DFT results

| formula | symmetry | case | theory | remark | result |
|---|---|---|---|---|---|
| InGa2AlO6 | No. 33 | - | r²SCAN+rVV10 | - | E_form -2.35 eV atom⁻¹ |
| GeSe2 | I-42d | +1.5% biaxial strain in the (110) plane | PET-MAD-S 1.6 (machine-learned potential) | - | mean atomic volume 28.5 Å³/atom |
| VNi2P3 | No. 26 | - | DFT-r2SCAN | - | occupation n_3d per V atom 4.1; centre of gravity of the occupied V 3d states with respect to the Fermi energy -2.76 eV; occupation n_3d per Ni atom 8.8; centre of gravity of the occupied Ni 3d states with respect to the Fermi energy -3.15 eV; occupation n_3p per P atom 3.6; centre of gravity of the occupied P 3p states with respect to the Fermi energy -5.15 eV |
| FeCo3 | No. 71 | - | DFT-r2SCAN | - | shear modulus of elasticity 111 GPa; Young's modulus (Y) 282 GPa; negative ratio of transverse to axial strain 0.27; crystallographic density D_x 8.64 g/cm³; bulk modulus 202 GPa; universal elastic anisotropy index 0.83 |
| I4/m Ti4O5(100) on I-4 BPO4(100) | - | - | r²SCAN+rVV10 with HSE06 band edges | this method failed a lab check: a barrier's change between two metals on one substrate | Schottky barrier Φ_n 3.89 eV; Schottky barrier Φ_p 5.75 eV |
| Ba4In6O13 | Iba2 | - | HSE06+SOC | - | intrinsic carrier density at 900 K 1.3e+15 cm^-3 |
| Zr3TiC2Sb2 | P3m1 | - | DFT-r2SCAN | - | Drude plasma energy ħΩ_p 4.63 eV; rms Fermi velocity ⟨v_F²⟩^(1/2) 5.13 ×10⁵ m/s; ρ_0 × λ 12.4 ×10⁻¹⁶ Ω m²; plasma frequency along the direction where it is lowest 3.54 eV; maximum plasma frequency 5.08 eV; resistivity × MFP along the best axis 10.2 ×10⁻¹⁶ Ω m² |
| Hf2(CN2)N2 | P-3m1 | (0001) surface, ending in N over Hf | DFT-r2SCAN | - | N surface-atom displacement along the outward normal, referenced to the slab center 0.10 Å |